First-principles data

Rb2PtHg [P-3m1]
functional: r2SCAN
density ρ: 6.26 g cm⁻³
ΔE vs. competing phases: 10 meV atom⁻¹
cohesive energy Ec: 2.12 eV/atom
N(EF): 0.33 per eV per atom

non-crystalline germanium-antimony-selenium (19 at.% Ge, 17 at.% Sb and 64 at.% Se)
functional: r2SCAN+rVV10
remark: a learned potential made the glass
density ρ: 4.55 g cm⁻³

Na2PtAl2 intermetallic [R-3m]
functional: r2SCAN
density ρ: 5.40 g cm⁻³
ΔE vs. competing phases: 142 meV atom⁻¹
cohesive energy Ec: 3.45 eV/atom
N(EF): 0.30 per eV per atom

scandium titanium oxide (Sc2TiO5) [Cmc21]
functional: r2SCAN
density ρ: 3.62 g cm⁻³
cohesive energy Ec: 7.03 eV/atom

erbium iron germanide (ErFe4Ge2) [P42/mnm]
functional: r2SCAN
density ρ: 8.49 g cm⁻³

amorphous Ta74Ti26 oxide
functional: r2SCAN+rVV10
remark: a learned potential made the glass
density ρ: 6.852 g cm⁻³
E: 98.319 GPa
average cation coordination number: 5.648
bond length (mean): 1.952 Å
E_form: -3.086 eV/atom

scandium aluminum carbide (ScAl3C3) [P63/mmc]
functional: r2SCAN
density ρ: 3.32 g cm⁻³
ΔE vs. competing phases: -83 meV atom⁻¹
cohesive energy Ec: 5.87 eV/atom

γ-CuI [F-43m]
functional: r2SCAN
density ρ: 5.79 g cm⁻³
ΔE vs. competing phases: 22 meV atom⁻¹
cohesive energy Ec: 2.77 eV/atom
observed: density 5.63 g/cm³ (marshite), cohesive energy 123 kcal/mol, or 2.67 eV per atom

radium thorium molybdenum oxide (Ra4ThMo2O12) [R-3m]
functional: r2SCAN
density ρ: 8.35 g cm⁻³
ΔE vs. competing phases: 16 meV atom⁻¹
cohesive energy Ec: 5.94 eV/atom

CoPd2Pt4 intermetallic [R3m]
functional: PBEsol
density ρ: 17.41 g cm⁻³
mean distance to the closest neighbouring atom: 2.658 Å
cell parameter a: 2.723 Å
c-axis lattice parameter: 46.87 Å
⟨dNN⟩ (Pt site, 12-fold coordination): 2.748 Å

amorphous Bi28Ti7Te65 oxide
functional: r2SCAN+rVV10
remark: a learned potential made the glass
density ρ: 6.26 g cm⁻³

Fe7GaAl4 intermetallic [P-3m1]
functional: r2SCAN
density ρ: 6.27 g cm⁻³

NaSb(PO4)2 [C2/m]
functional: r2SCAN
density ρ: 3.61 g cm⁻³
ΔE vs. competing phases: 9 meV atom⁻¹
cohesive energy Ec: 4.89 eV/atom

non-crystalline IGZO (In:Ga:Zn = 72:18:10)
functional: r2SCAN+rVV10
remark: a learned potential made the glass
density ρ: 6.50 g cm⁻³

Ta9Cu intermetallic [Cmmm]
functional: r2SCAN
density ρ: 16.03 g cm⁻³
mean distance to the closest neighbouring atom: 2.785 Å
cell parameter a: 3.361 Å
lattice constant b: 4.586 Å
c-axis lattice parameter: 22.74 Å
⟨dNN⟩ (Ta site, 14-fold coordination): 3.033 Å

Cu2S [P43212]
functional: r2SCAN
density ρ: 6.07 g cm⁻³
ΔE vs. competing phases: 24 meV atom⁻¹
cohesive energy Ec: 3.77 eV/atom
observed: density 5.93 g/cm³ (tetragonal, quenched high-pressure form, specific gravity); Cu2S (phase not stated): cohesive energy 3.55 eV per atom (heats of formation)

titanium iridium carbide (Ti3IrC) [Imma]
functional: r2SCAN
density ρ: 8.21 g cm⁻³

CdGe6Te7 [R3m]
functional: r2SCAN+rVV10
density ρ: 6.35 g cm⁻³
ΔE vs. competing phases: 56 meV atom⁻¹
cohesive energy Ec: 3.16 eV/atom

InZrN2 [R-3m], no spin
functional: r2SCAN
density ρ: 6.30 g cm⁻³
cohesive energy Ec: 5.18 eV/atom
N(EF): 0.506 per eV per atom

Ti5Mn7 intermetallic [P-3m1]
functional: r2SCAN
density ρ: 6.02 g cm⁻³
cohesive energy Ec: 3.93 eV/atom
N(EF): 0.65 per eV per atom

ordered ZnGeAs0.5P1.5 [C2]
functional: r2SCAN
density ρ: 4.49 g cm⁻³
ΔE vs. competing phases: 4 meV atom⁻¹
cohesive energy Ec: 3.24 eV/atom

rhodium phosphide (Rh3P2) [P-4m2]
functional: r2SCAN+rVV10
density ρ: 8.94 g cm⁻³
ΔE vs. competing phases: 64 meV atom⁻¹
cohesive energy Ec: 5.67 eV/atom
N(EF): 0.44 per eV per atom

VO2 [Imm2]
functional: r2SCAN+U
density ρ: 4.09 g cm⁻³
observed: VO2 (P21/c): density 4.65 g/cm³ (specific gravity)

rubidium uranate (Rb2UO4) [I4/mmm]
functional: r2SCAN+U
density ρ: 5.91 g cm⁻³
ΔE vs. competing phases: -90 meV atom⁻¹

magnesium tin oxide (MgSn2O3) [Pnma]
functional: r2SCAN
density ρ: 5.47 g cm⁻³
ΔE vs. competing phases: 101 meV atom⁻¹
cohesive energy Ec: 4.62 eV/atom

ordered Rb0.5Na0.5LiSe [P4mm]
functional: PBEsol
density ρ: 3.208 g cm⁻³
mean distance to the closest neighbouring atom: 2.783 Å
cell parameter a: 4.317 Å
c-axis lattice parameter: 7.782 Å
⟨dNN⟩ (Se site, 4-fold coordination): 2.607 Å

rubidium thallium manganese telluride (RbTlMn3Te4) [Pbam]
functional: r2SCAN+rVV10
density ρ: 5.62 g cm⁻³
ΔE vs. competing phases: 1 meV atom⁻¹
cohesive energy Ec: 3.33 eV/atom

InBiSb2Se2Te4 [Pm]
functional: r2SCAN+D3(BJ)
density ρ: 6.666 g cm⁻³
mean distance to the closest neighbouring atom: 2.916 Å
cell parameter a: 7.316 Å
lattice constant b: 4.213 Å
c-axis lattice parameter: 10.27 Å
β (conventional cell): 103.5 deg

theta-alumina
functional: r2SCAN
density ρ: 3.62 g cm⁻³
ΔE vs. competing phases: 21 meV atom⁻¹
cohesive energy Ec: 6.43 eV/atom
observed: density 3.69 g/cm³ (θ); Al2O3 (phase not stated): cohesive energy 728.32 kcal/mol (0 K)

platinum gallium germanide (PtGaGe) [F-43m]
functional: r2SCAN
density ρ: 10.55 g cm⁻³
ΔE vs. competing phases: -1 meV atom⁻¹
cohesive energy Ec: 4.62 eV/atom
N(EF): 0.31 per eV per atom

Y5Ir2Bi intermetallic [I4/mcm]
functional: r2SCAN
density ρ: 8.29 g cm⁻³
ΔE vs. competing phases: 28 meV atom⁻¹
cohesive energy Ec: 5.48 eV/atom
N(EF): 0.87 per eV per atom

amorphous Ta70Nb18Bi12 oxide
functional: r2SCAN+rVV10
remark: a learned potential made the glass
density ρ: 7.109 g cm⁻³
E: 82.504 GPa
average cation coordination number: 5.700
bond length (mean): 2.010 Å
E_form: -2.850 eV/atom